r2SCAN+D3(BJ) predicts that V2PtS4Se2 (space group C2/m) has a mass density of 5.722 g/cm^3, a nearest-neighbor distance averaged over all atoms of 2.360 Å, a lattice constant a of 12.38 Å, a b of 3.395 Å, a cell length c of 8.309 Å and a lattice angle β of the conventional cell of 104.2 °.

r2SCAN gives Ag3SnTe3 (space group R-3) a mass density of 7.06 g/cm^3, an E_hull (compound itself excluded from the hull) of 34 meV atom⁻¹, an atomization energy per atom of 2.79 eV per atom and a DOS at the Fermi level of 0.27 per eV per atom.

r2SCAN gives NiAuB (space group P-3m1) a mass density of 12.76 g/cm^3, an E_hull (compound itself excluded from the hull) of 123 meV atom⁻¹, an atomization energy per atom of 4.80 eV per atom and a DOS at the Fermi level of 0.35 per eV per atom.

r2SCAN+rVV10 gives Sc3Se5 (space group C2/m) a mass density of 4.58 g/cm^3 and an atomization energy per atom of 5.09 eV per atom.

r2SCAN predicts that BeSiN2 (space group Pmc21) has a mass density of 3.26 g/cm^3, an E_hull (compound itself excluded from the hull) of -139 meV atom⁻¹ and an atomization energy per atom of 5.91 eV per atom. As measured, BeSiN2 (wurtzite, P63mc) has a density of 3.24 g/cm³ (X-ray density).

r2SCAN predicts that a-B11Co77Ta12 (remark: a learned potential made the glass) has a ρ of 10.3 g/cm^3.

r2SCAN predicts that Y2Co7B3 (space group P6/mmm) has a mass density of 7.48 g/cm^3, an E_hull (compound itself excluded from the hull) of 44 meV atom⁻¹, an atomization energy per atom of 5.30 eV per atom and a DOS at the Fermi level of 0.51 per eV per atom.

r2SCAN+U predicts that Cu3Ni16O19 (space group R3) has a mass density of 6.81 g/cm^3 and an E_hull (compound itself excluded from the hull) of 29 meV atom⁻¹.

r2SCAN+U predicts that Cu2Co2O3 (space group Amm2) has a mass density of 5.61 g/cm^3 and an E_hull (compound itself excluded from the hull) of 147 meV atom⁻¹.

r2SCAN gives Ba3CdNb2O9 (space group P-3m1) a mass density of 6.49 g/cm^3, an E_hull (compound itself excluded from the hull) of -40 meV atom⁻¹ and an atomization energy per atom of 5.99 eV per atom.

r2SCAN predicts that a-B26Co60Y14 (remark: a learned potential made the glass) has a ρ of 7.042 g/cm^3 and a formation energy of -0.086 eV per atom.

r2SCAN+rVV10 gives NiScSe (space group P-3m1) a mass density of 4.91 g/cm^3, an E_hull (compound itself excluded from the hull) of 353 meV atom⁻¹, an atomization energy per atom of 4.88 eV per atom and a DOS at the Fermi level of 0.42 per eV per atom.

r2SCAN gives Ta4Ge (space group P2_1/m) a mass density of 15.18 g/cm^3, an E_hull (compound itself excluded from the hull) of 10 meV atom⁻¹, an atomization energy per atom of 7.40 eV per atom and a DOS at the Fermi level of 0.60 per eV per atom.

r2SCAN+U predicts that Sr2TiVO6 (space group C2/m) has a mass density of 5.25 g/cm^3.

r2SCAN predicts that ScTiO (space group P4/nmm) has a mass density of 4.51 g/cm^3, an E_hull (compound itself excluded from the hull) of 29 meV atom⁻¹, an atomization energy per atom of 5.95 eV per atom and a DOS at the Fermi level of 0.60 per eV per atom.

r2SCAN gives Cu2Zr7O16 (space group Fddd) a mass density of 6.01 g/cm^3, an E_hull (compound itself excluded from the hull) of 100 meV atom⁻¹ and an atomization energy per atom of 6.89 eV per atom.